tetragonal Tl2ZnSnTe4 in I-42m, tetragonal
functional: r2SCAN+rVV10
EFG Vzz (Sn): -0.31 ×10²¹ V/m²
(Vxx − Vyy)/Vzz at the Sn site: 0.00
EFG Vzz (Te): 40.3 ×10²¹ V/m²
(Vxx − Vyy)/Vzz at the Te site: 0.40